Computed values

HgO6Zn5 (space group No. 157) by r2SCAN+rVV10 -> volume per atom 12.5 Å3/atom
Ba4O8RhSb (space group No. 65), Si at the Sb position, growth conditions giving the lowest defect formation energy by r2SCAN with HSE06 band edges (remark: further charges may be stable) -> ΔE_f(q = -1) with the Fermi energy at the VBM 3.83 eV
Cr3F12LiTl2 (space group No. 5) by r2SCAN+U -> magnetization M 0.00 μ_B/atom
KMn5Ge3 (space group P4/mmm) by r2SCAN meta-GGA -> bulk modulus B 50 GPa